Formula & Symmetry & Functional & Remark & Result \\
\hline
B19 AuCd & Pmma & r2SCAN & - & unit cell volume (4 atoms) 75.24 Å³; volume per atom 18.81 Å³ \\
ZrHf3O8 & No. 10 & MACE-MPA-0 (machine-learned potential) & - & volume of the conventional unit cell 154.6 Å³; number of formula units Z 1; volume per atom 12.89 Å³ \\
SnGe & No. 186 & PET-OMat-S (machine-learned potential) & - & unit cell volume (4 atoms) 120.3 Å³ \\
magnesium oxide & No. 216 & optB88-vdW+U & - & cell volume (8 atoms) 96.26 Å³ \\
Hg2Cd3S5 & R3m & PBEsol & - & cell volume V (hexagonal axes) 753.6 Å³; number of formula units Z 3 \\
o-terbium manganite & - & PBE & - & unit cell volume 232.0 Å³; number of formula units Z 4 \\
Co3Au3Zn2Ga4 & No. 123 & r2SCAN & - & volume of the unit cell (12 atoms) 165.7 Å³ \\
AgZnGaSe3 & No. 8 & HSE06 & - & unit cell volume 294.0 Å³; number of atoms in the cell 12 \\
HfW3C2N2 & No. 12 & HSE06 & - & unit cell volume (16 atoms) 171.1 Å³; volume per atom 10.69 Å³ \\
Mn3Sn & No. 194 & PBEsol & - & volume of the unit cell 105.9 Å³; number of formula units Z 2 \\
SnGe3Se4 & No. 6 & LDA & - & unit cell volume 182.2 Å³; number of formula units Z 1 \\
BaCd2P2 & No. 164 & r2SCAN & - & cell volume 128.7 Å³; number of formula units Z 1 \\
Ti3Ir2NiGa2Si & No. 38 & r2SCAN & - & unit-cell volume (Z = 2) 257.1 Å³ \\
Ag2PbSnCl6 & No. 146 & LDA & - & cell volume (hexagonal axes) 751.4 Å³; number of formula units Z 3 \\
SrPbFeTaO6 & No. 216 & PBEsol+U & not the ground state & volume of the unit cell 499.8 Å³; number of atoms in the cell 40 \\
NbZr3 & No. 25 & PBEsol & - & unit-cell volume (4 atoms) 83.52 Å³ \\
LaMg2As2 & P-3m1 & r2SCAN & - & conventional cell volume (Z = 1) 120.5 Å³; volume per atom 24.11 Å³ \\
Rh2Ni3 & R-3m & PET-OMat-S (machine-learned potential) & - & volume of the unit cell (hexagonal axes, 15 atoms) 185.3 Å³ \\
Ag3NbSe4 & No. 215 & r²SCAN+rVV10 & - & unit cell volume 230.0 Å³; number of atoms in the cell 8 \\
AgZr2 & I4/mmm & SevenNet-0 (machine-learned potential) & - & unit cell volume 129.9 Å³; number of atoms in the cell 6; volume per atom 21.65 Å³ \\
LuIrAl & No. 189 & r2SCAN & - & unit-cell volume 164.1 Å³; number of atoms in the cell 9 \\
CrMn2Ni3P3 & No. 38 & PET-OMat-S (machine-learned potential) & - & unit-cell volume 206.5 Å³; number of formula units Z 2; volume per atom 11.47 Å³ \\
KMnMoF6 & F-43m & PBE & - & conventional cell volume (Z = 4) 586.1 Å³ \\
ZnAg2SiS4 & No. 31 & PBEsol & - & volume of the unit cell 322.1 Å³; number of atoms in the cell 16 \\
bismuth vanadate & No. 36 & PBE & - & unit cell volume (24 atoms) 319.7 Å³ \\
RbCoUN3 & No. 11 & r2SCAN & - & cell volume (Z = 2) 213.5 Å³ \\
EuHfO3 & No. 74 & r2SCAN & - & unit cell volume 271.2 Å³; number of formula units Z 4 \\
Ba2Mg3In5 & No. 115 & r2SCAN & - & cell volume (Z = 1) 297.3 Å³ \\
Ba5Mo2O10 & No. 9 & r²SCAN+U & - & unit cell volume 1141 Å³; number of atoms in the cell 68; volume per atom 16.78 Å³ \\
CuPt-ordered GaInAs2 & - & PBEsol & - & unit cell volume (hexagonal axes, 12 atoms) 305.5 Å³ \\
NiAuCuIn & No. 216 & PET-OMat-S (machine-learned potential) & - & unit cell volume (16 atoms) 243.1 Å³ \\
lithium orthovanadate & No. 121 & PBEsol & - & unit cell volume 168.3 Å³; number of formula units Z 2 \\